zinc-blende ZnSe (space group F-43m, #216)
functional: PBE
unit cell volume: 188.3 Å³
number of atoms in the cell: 8

Al3NAs2 (space group I-4m2)
functional: r2SCAN
cell volume (Z = 2): 212.5 Å³

Ni2(TeO3)Cl2 (space group P21/m)
functional: r²SCAN+U+rVV10
unit cell volume (16 atoms): 257.6 Å³

Mg3Be4Te7 (space group P21, #4)
functional: r2SCAN
unit-cell volume (28 atoms): 756.0 Å³

FeTiGeO5 (space group Cc, #9)
functional: r²SCAN+U
conventional cell volume (Z = 4): 389.8 Å³

NbIrTiAl (space group F-43m, #216)
functional: vdW-DF-C09
remark: not the ground state
volume of the unit cell: 248.3 Å³
number of formula units Z: 4

SnAl2 (space group P-3m1, #164)
functional: PET-MAD-S 1.6 (machine-learned potential)
unit cell volume: 59.64 Å³
number of atoms in the cell: 3

InNbPt2 (space group P4/mmm, #123)
functional: PET-OMAD-S (machine-learned potential)
volume of the unit cell: 66.66 Å³
number of formula units Z: 1
volume per atom: 16.66 Å³

GdCuO2 (space group P63/mmc)
functional: PET-OMat-S (machine-learned potential)
volume of the unit cell (8 atoms): 130.4 Å³
volume per atom: 16.30 Å³

Al2BP2As (space group I-4m2, #119)
functional: PET-OMat-S (machine-learned potential)
conventional cell volume: 220.2 Å³
number of formula units Z: 2

ordered Ba0.5Ca0.5TiO3 (space group P4mm, #99)
functional: PBE
unit-cell volume: 130.7 Å³
number of atoms in the cell: 10
volume per atom: 13.07 Å³

Li7CuFe2O10 (space group P-1)
functional: r²SCAN+U
unit cell volume: 165.4 Å³
number of formula units Z: 1

ordered CsNa0.5Li0.5Te0.5Se0.5 (space group I212121, #24)
functional: PET-OMat-S+D3(BJ) (machine-learned potential)
cell volume V (24 atoms): 809.3 Å³

ordered In0.5Al0.5Te (space group I4/mcm, #140)
functional: r²SCAN+rVV10
unit-cell volume: 484.6 Å³
number of atoms in the cell: 16

Y2RuAgC (space group P4/mmm, #123)
functional: r2SCAN
volume of the conventional unit cell (Z = 1): 96.36 Å³
volume per atom: 19.27 Å³

LiHgVO4 (space group P1, #1)
functional: r2SCAN
unit cell volume (Z = 2): 199.2 Å³

Cu17S8 (space group P2, #3)
functional: r²SCAN+rVV10
volume of the conventional unit cell: 354.5 Å³
number of formula units Z: 1
volume per atom: 14.18 Å³

Cd4TeSe2S (space group I-42m)
functional: HSE06
cell volume V: 471.7 Å³
number of formula units Z: 2
volume per atom: 29.48 Å³

ordered In0.75Al0.25As0.25P0.75 (space group Pmm2, #25)
functional: r²SCAN0+SOC
unit cell volume: 196.4 Å³
number of atoms in the cell: 8
volume per atom: 24.54 Å³

Er2Pt2In (space group P4/mbm)
functional: r2SCAN
volume of the unit cell: 215.4 Å³
number of atoms in the cell: 10

ordered Sc0.5In0.5N (space group P3m1, #156)
functional: PBEsol
unit cell volume: 58.78 Å³
number of atoms in the cell: 4

Nb6Cu3Ag (space group Amm2, #38)
functional: HSE06
cell volume (Z = 2): 323.9 Å³
volume per atom: 16.20 Å³

PtPd4Ni4 (space group I4/mmm, #139)
functional: PBEsol
unit cell volume (Z = 2): 232.7 Å³

ScSbS2F2 (space group Pmn21, #31)
functional: rVV10
unit cell volume (Z = 2): 246.2 Å³
volume per atom: 20.52 Å³